Simulation summary

[r²SCAN+rVV10] C10H20O6 [#4]: hole effective mass along the a axis = 1.8 m_e
[r²SCAN+U+rVV10] Na4LiVI8 [Cmmm]: EFG tensor eigenvalue Vzz for Na = 0.166 ×10²¹ V/m², EFG asymmetry parameter η at the Na site = 0.80, Na NQCC (absolute value) = 0.417 MHz, maximum sodium nuclear quadrupole resonance (NQR) frequency = 0.230 MHz, EFG tensor eigenvalue Vzz for Li = -0.062 ×10²¹ V/m², EFG asymmetry parameter η at the Li site = 0.49
[HSE] K2CuI [#63]: computed band-gap energy = 0.00 eV
[r²SCAN+rVV10 shifted to the HSE06 gap] SbI5Cl6 [#2]: static index of refraction (electronic only) = 2.21, ε∞ = 4.89, index of refraction n for 589 nm light = 2.47, double refraction at long wavelengths = 0.688, Δn at 589 nm = 0.934, direct absorption onset at α = 1 μm⁻¹ = 2.03 eV